compound	space group	functional	result
Cd4SSe3	Cm	Stillinger-Weber (force field)	unit cell volume 431.2 Å³; number of formula units Z 2
CsZr14S12	Cmmm	r2SCAN meta-GGA	unit cell volume (54 atoms) 1130 Å³; volume per atom 20.93 Å³